Simulation summary

We ran PET-OMAD-S (machine-learned potential) on Ca3SSe2 [#71] and found that its frequency of the lowest Γ-point optical mode (negative values denote imaginary frequencies) is 105.1 cm^-1, its direction-averaged CLTE at room temperature is 14.88 ppm/°C, its Grüneisen parameter at room temperature is 1.459, its heat capacity at room temperature under constant pressure is 144.30 J/(mol K) and its entropy at 298.15 K is 199.38 J/(mol K). When InAlO2 [#194] is calculated with r2SCAN, the frequency of the lowest Γ-point optical mode (negative values denote imaginary frequencies) is 49.48 cm^-1, the direction-averaged CLTE at room temperature is 7.607 ppm/°C, the CTE perpendicular to c at room temperature is 7.443 ppm/°C, the c-axis coefficient of thermal expansion (CTE) at room temperature is 7.936 ppm/°C, the Grüneisen parameter at room temperature is 1.462 and the heat capacity at room temperature under constant pressure is 74.96 J/(mol K). We ran PET-OMAD-S (machine-learned potential) on Mg2SnS3 [#164] and found that its frequency of the lowest Γ-point optical mode (negative values denote imaginary frequencies) is 79.11 cm^-1, its direction-averaged CLTE at room temperature is 17.18 ppm/°C, its CTE perpendicular to c at room temperature is 16.99 ppm/°C, its c-axis coefficient of thermal expansion (CTE) at room temperature is 17.56 ppm/°C, its Grüneisen parameter at room temperature is 1.810 and its heat capacity at room temperature under constant pressure is 143.34 J/(mol K). We ran r2SCAN on Sr3RhTi2O9 [#123] and found that its E_above_hull is 20 meV per atom, its E_coh is 5.96 eV per atom, its density of states at the Fermi energy is 0.14 per eV per atom, its bare linear specific-heat coefficient γb is 4.8 mJ/(mol K²) and its density is 5.59 g/cm³. We ran r2SCAN on stannous tungstate (SnWO4) [#14] and found that its constant-volume heat capacity (Cv, 50 K) is 28.8 J/(mol K), its constant-volume heat capacity (Cv, 100 K) is 58.2 J/(mol K), its constant-volume heat capacity (Cv, 200 K) is 95.4 J/(mol K), its constant-volume heat capacity (Cv, 298 K) is 115.2 J/(mol K), its constant-volume heat capacity (Cv, 600 K) is 138.6 J/(mol K) and its constant-volume heat capacity (Cv, 1000 K) is 145.2 J/(mol K). When BaAu2Si [#122] is calculated with r2SCAN, the E_above_hull is 86 meV per atom, the E_coh is 3.95 eV per atom, the density of states at the Fermi energy is 0.08 per eV per atom, the bare linear specific-heat coefficient γb is 0.80 mJ/(mol K²), the density is 7.96 g/cm³ and the ΔEf with SOC is -0.578 eV per atom. When RhPt8 [#139] is calculated with PBEsol+DMFT, the linear specific heat coefficient γ is 49.770 mJ/(mol K²). We ran r2SCAN on Sc4Au5Al [#123] and found that its E_above_hull is 90 meV per atom, its E_coh is 4.44 eV per atom, its density of states at the Fermi energy is 0.58 per eV per atom, its bare linear specific-heat coefficient γb is 13.8 mJ/(mol K²), its density is 10.57 g/cm³ and its ΔEf with SOC is -0.793 eV per atom. We ran PBEsol+DMFT on NiFeS2 [#115] and found that its linear specific heat coefficient γ is 28.064 mJ/(mol K²). When LaHfPt2Al [#119] is calculated with r2SCAN, the E_above_hull is 59 meV per atom, the E_coh is 6.17 eV per atom, the density of states at the Fermi energy is 0.74 per eV per atom, the bare linear specific-heat coefficient γb is 8.65 mJ/(mol K²), the density is 11.45 g/cm³ and the ΔEf with SOC is -1.119 eV per atom. When Sc5NiPd2 [#55] is calculated with r2SCAN, the E_above_hull is 50 meV per atom, the E_coh is 4.69 eV per atom, the density of states at the Fermi energy is 0.83 per eV per atom, the bare linear specific-heat coefficient γb is 15.60 mJ/(mol K²) and the density is 5.39 g/cm³. When beta1-Cu3Al [Fm-3m] is calculated with r2SCAN, the specific heat c at room temperature is 0.443 J g⁻¹ K⁻¹ and the electronic specific heat Cel is 0.8 J/(mol K). When C5H4CoNO3P [#14] is calculated with r2SCAN+rVV10, the phonon contribution to the entropy (T = 50 K) is 20 J/(mol K), the phonon contribution to the entropy (T = 100 K) is 56 J/(mol K), the phonon contribution to the entropy (T = 200 K) is 122 J/(mol K), the phonon contribution to the entropy (T = 298 K) is 180 J/(mol K), the phonon contribution to the entropy (T = 600 K) is 328 J/(mol K) and the phonon contribution to the entropy (T = 1000 K) is 476 J/(mol K). When La5MgAl3 [P63/mcm] is calculated with r2SCAN, the E_above_hull is 80 meV per atom, the E_coh is 3.84 eV per atom, the density of states at the Fermi energy is 1.00 per eV per atom, the bare linear specific-heat coefficient γb is 21.15 mJ/(mol K²) and the density is 4.98 g/cm³. When VZr2SSe5 [#8] is calculated with PBEsol+DMFT, the linear specific heat coefficient γ is 27.549 mJ/(mol K²). When Y5Ir2 [#15] is calculated with r2SCAN, the E_above_hull is 0.0 meV per atom, the E_coh is 5.66 eV per atom, the density of states at the Fermi energy is 0.92 per eV per atom, the bare linear specific-heat coefficient γb is 15.12 mJ/(mol K²), the density is 7.45 g/cm³ and the ΔEf with SOC is -0.679 eV per atom.